## B$_{4}$Mn$_{2}$Ti (Immm)
PBEsol results
unit cell volume: 115.9 Å³
number of formula units Z: 2

## Cu$_{3}$In$_{2}$O$_{6}$Y (C2/m)
PBEsol results
unit cell volume: 340.3 Å³
number of atoms in the cell: 24
volume per atom: 14.18 Å³

## C1b MnPtSb
PBEsol results
unit cell volume: 231.6 Å³
number of atoms in the cell: 12

## SnGe5 (P21/m)
PET-OMAD-S (machine-learned potential) results
unit cell volume (Z = 2): 296.0 Å³
volume per atom: 24.67 Å³

## CuGaSe$_{3}$Zn (C222$_{1}$)
r2SCAN+rVV10 results
unit cell volume (24 atoms): 523.4 Å³

## Ca$_{3}$I$_{2}$O$_{6}$Se$_{2}$ (C2/c)
r2SCAN results
unit cell volume (52 atoms): 1001 Å³

## Ba7Sr8VO4(O2)14 (P1)
r2SCAN0 results
unit cell volume: 743.5 Å³
number of formula units Z: 1

## PbSb2O6-type strontium metaantimonate
r2SCAN results
unit cell volume: 131.0 Å³
number of atoms in the cell: 9
volume per atom: 14.55 Å³

## Y9Hf2N13 (P4/mmm)
r2SCAN results
unit cell volume: 344.4 Å³
number of atoms in the cell: 24

## HLuO (R$\bar{3}$m)
HSE06 results
unit cell volume (hexagonal axes): 212.6 Å³
number of atoms in the cell: 18

## CaN$_{2}$Sn (R$\bar{3}$m)
PBE results
unit cell volume (hexagonal axes, Z = 3): 160.9 Å³

## Al2LaZn3 (P6/mmm)
r2SCAN results
unit cell volume: 111.5 Å³
number of atoms in the cell: 6

## Bi$_{2}$FeMnO$_{6}$ (R3)
PBEsol results
unit cell volume (hexagonal axes): 350.5 Å³
number of formula units Z: 3

## Sr2ZrTiO6 (Pmm2)
PBE results
unit cell volume (10 atoms): 136.2 Å³

## Ga$_{3}$P$_{2}$Sb (P2/m)
MACE-MPA-0 (machine-learned potential) results
unit cell volume (Z = 2): 229.3 Å³
volume per atom: 19.11 Å³

## MgP$_{8}$Sc (C2)
PBEsol results
unit cell volume (Z = 2): 381.0 Å³
volume per atom: 19.05 Å³

## GeSi$_{5}$ (Imm2)
r2SCAN results
unit cell volume (12 atoms): 246.4 Å³

## Nb2Cr3Fe (R-3m)
r2SCAN results
unit cell volume (hexagonal axes): 247.5 Å³
number of atoms in the cell: 18

## Pt4SiGe3 (Pm)
r2SCAN results
unit cell volume: 128.9 Å³
number of atoms in the cell: 8

## Zr8Au2GaPd (P422)
r2SCAN results
unit cell volume (Z = 1): 249.0 Å³

## Ba3SiSe2S2O (Cm)
PBEsol results
unit cell volume: 508.1 Å³
number of formula units Z: 2

## In2AlSb3 (P3m1)
PET-OMAD-S (machine-learned potential) results
unit cell volume (Z = 1): 195.9 Å³
volume per atom: 32.65 Å³

## HfO$_{4}$V (P2/c)
r2SCAN+U results
unit cell volume (Z = 2): 123.2 Å³

## GeSi$_{3}$TiZr (C2)
r2SCAN+D3(BJ) results
unit cell volume: 185.9 Å³
number of formula units Z: 2